Computed values

Q: What does MACE-MPA-0+D3(BJ) (machine-learned potential) give for Mo3SSe5 [#8]?
A: The conventional cell volume (Z = 2) is 355.6 Å³ and the volume per atom is 19.76 Å³.

Q: What does DFT (PBEsol) give for AlSc3O6 [#146]?
A: The conventional cell volume (hexagonal axes) is 322.1 Å³ and the number of atoms in the cell is 30.

Task: estimate the DFT (PBE) result for TiSnO4 [#31].
Answer: conventional cell volume (12 atoms) 139.7 Å³ and volume per atom 11.64 Å³

Task: estimate the r2SCAN+D3(BJ) result for Ga3Se4 [R-3m].
Answer: conventional cell volume (hexagonal axes, 21 atoms) 446.7 Å³